| Crystal | Symmetry | Functional | Result |
|---|---|---|---|
| TiTaCo2 | Fm-3m | r²SCAN | 3d-projected local density of states at the Fermi level per eV per titanium atom 1.25; 5d-projected local density of states at the Fermi level per eV per tantalum atom 1.15; 3d-projected local density of states at the Fermi level per eV per cobalt atom 0.36 |
| NiFeTe2 | P-4m2 | r2SCAN+rVV10 | 3d-projected local density of states at the Fermi level per eV per nickel atom 1.17; 3d-projected local density of states at the Fermi level per eV per iron atom 0.94; 5s-projected local density of states at the Fermi level per eV per tellurium atom 0.006; 5p-projected local density of states at the Fermi level per eV per tellurium atom 0.50 |
| Ba2BiRhO6 | Fm-3m | r²SCAN | 5d-projected local density of states at the Fermi level per eV per barium atom 0.089; 6s-projected local density of states at the Fermi level per eV per bismuth atom 0.099; 6p-projected local density of states at the Fermi level per eV per bismuth atom 0.044; 4d-projected local density of states at the Fermi level per eV per rhodium atom 2.69; 2p-projected local density of states at the Fermi level per eV per oxygen atom 0.39 |
| Ca2Ni2Al | C2/c | r²SCAN | 3d-projected local density of states at the Fermi level per eV per calcium atom 0.23; 3d-projected local density of states at the Fermi level per eV per nickel atom 0.35; 3p-projected local density of states at the Fermi level per eV per aluminum atom 0.73 |
| NiPt2Cu | R-3m | r²SCAN | 3d-projected local density of states at the Fermi level per eV per nickel atom 0.93; 5d-projected local density of states at the Fermi level per eV per platinum atom 0.61; 3d-projected local density of states at the Fermi level per eV per copper atom 0.17 |
| Ca3AgIn | Cmcm | r²SCAN | 3d-projected local density of states at the Fermi level per eV per calcium atom 0.54; 4d-projected local density of states at the Fermi level per eV per silver atom 0.059; 5s-projected local density of states at the Fermi level per eV per indium atom 0.019; 5p-projected local density of states at the Fermi level per eV per indium atom 0.87 |